{"compound": "Sr2Ru2NiIrAs4", "space_group": "C222", "method": "HSE06 hybrid DFT", "calculated Eg [eV]": 0.00}
{"compound": "lithium niobite (LiNbO2)", "system": "(10-10)-plane biaxial strain: +2%, cell clamped out of plane", "method": "HSE06 hybrid DFT", "lowest optical phonon frequency at Γ (imaginary shown as negative) [1/cm]": 56.70}
{"compound": "orthorhombic MgAl2SiN4", "space_group": "#31", "system": "temperature: 300", "method": "Boltzmann equation in PET-MAD, on a structure that the potential relaxed and DFT didn't", "Tr(κL)/3 at 300 K (BTE, ML interatomic potential) [W/(m K)]": 95.19, "lattice contribution to the thermal conductivity at 300 K, maximum over all directions (Boltzmann transport, machine-learnt potential) [W/(m K)]": 98.44, "κL along the lowest-κ direction at 300 K (MLIP, BTE) [W/(m K)]": 93.41, "κL,max/κL,min at 300 K (MLIP, BTE)": 1.05, "average isotopically pure lattice thermal conductivity at 300 K (BTE, machine-learning potential) [W/(m K)]": 99.18, "average phonon linewidth as a percentage of frequency at 300 K from a BTE calculation with a machine learning potential (MLP) [%]": 0.30}
{"compound": "KNpN2", "space_group": "C2/m", "method": "r2SCAN meta-GGA", "net spin moment [μ_B/atom]": 0.00}
{"compound": "cubic SrTiF6 (strontium hexafluorotitanate)", "space_group": "#225", "method": "r2SCAN meta-GGA", "bulk modulus K [GPa]": 54}
{"compound": "tetragonal Nb2WCr", "space_group": "#123", "method": "r2SCAN meta-GGA", "DOS at EF [per eV per atom]": 0.86}
{"compound": "monoclinic ordered Ta0.5Nb0.5S2", "space_group": "#6", "method": "HSE06 hybrid DFT", "calculated direct band gap [eV]": 0.63}
{"compound": "Hf2Al4C5", "space_group": "R-3m", "method": "r2SCAN meta-GGA", "rigidity modulus [GPa]": 144, "Young modulus [GPa]": 348, "Poisson's ratio ν": 0.21, "volumetric mass density [g/cm^3]": 6.71, "bulk modulus under hydrostatic loading [GPa]": 198, "universal elastic anisotropy (AU)": 0.06}
{"compound": "monoclinic Sn2O3 (tin sesquioxide)", "space_group": "#12", "system": "Sn-119 Mossbauer data", "method": "r2SCAN+rVV10", "mean IS (vs. CaSnO3 or SnO2) [mm/s]": 1.50}
{"compound": "triclinic TiNbMoAl2", "space_group": "#2", "system": "ε = +2% along [001], all other strain components zero", "method": "DFT (PBEsol)", "calculated Eg [eV]": 0.00}
{"compound": "monoclinic Y3RuGa3", "space_group": "#12", "method": "r2SCAN meta-GGA", "bulk modulus K [GPa]": 81}
{"compound": "(0 2 1) monoclinic AlIr2O6 surface", "space_group": "#12", "method": "r2SCAN meta-GGA", "surface formation energy [J/m²]": 2.00}
{"compound": "triclinic Rb4Ga2S5", "space_group": "#2", "method": "r2SCAN+rVV10", "splitting of the top two valence bands [eV]": 0.04}
{"compound": "tetragonal AgAlSnSe4", "space_group": "#82", "method": "r2SCAN+rVV10 and r2SCAN", "16 component of the elastic stiffness tensor in Voigt notation [GPa]": 0.5}
{"compound": "Ca2(CO3)F2", "space_group": "Pbcn", "method": "HSE06 hybrid DFT", "calculated Eg [eV]": 7.39}
{"compound": "triclinic Ca3Co4O9", "space_group": "#1", "method": "r2SCAN+U", "closest Co–O contact distance [Å]": 1.76, "closest Ca–O contact distance [Å]": 2.27}